Computed values

Hg6S2Te3Se (P1) by r2SCAN+D3(BJ)-ATM -> formation energy referenced to the Cc phases of Hg3SSe2 and Hg3STe2 2.901 meV/atom